CuAu2Al2 (Pmmn, no. 59) by r²SCAN -> ε2^inter(3 eV) 11, ε2^inter(5 eV) 5.3